Calculated properties

| Formula | Space group | Method | Volume per atom [A^3/atom] |
|---|---|---|---|
| rhombohedral ordered Mg$_{0.2}$Cd$_{0.4}$Hg$_{0.4}$S | R3m, #160 | r²SCAN | 25.1 |